compound  functional  remark  RI at 1550 nm
amorphous Ge22Sb20Se19S39 (at.%)  r2SCAN with HSE06's shift  a learned potential made the glass  2.823
amorphous Sb38Te62 (at.%)  r2SCAN with HSE06's shift  a learned potential made the glass  5.216